Calculated properties

TaYSi (P4/nmm); r2SCAN meta-GGA; conventional cell volume: 124.4 Å³; number of formula units Z: 2
open-framework Si (Si24) (Cmcm); GFN1-xTB (tight binding); conventional cell volume: 569.5 Å³; number of atoms in the cell: 24
Al2InAs3 (Imm2); DFT (PBE); conventional cell volume (Z = 2): 303.6 Å³; volume per atom: 25.30 Å³
Zn10Pd3 (Cm); r2SCAN meta-GGA; conventional cell volume (Z = 4): 737.4 Å³; volume per atom: 14.18 Å³
SnZr2Y (Cmcm); r²SCAN+rVV10; conventional cell volume (Z = 4): 408.0 Å³
RhPd2Sb (P4/mmm); r2SCAN meta-GGA; conventional cell volume: 63.24 Å³; number of atoms in the cell: 4
LaLiTe2 (P-3m1); AM05; conventional cell volume: 124.0 Å³; number of atoms in the cell: 4
HgZn4S5 (R3m); DFT (PBEsol); conventional cell volume (hexagonal axes, 30 atoms): 611.1 Å³